First-principles data

PBEsol predicts that Ga2Ir2La [P4/nmm] has a magnetic moment of 0.00 μB/formula unit.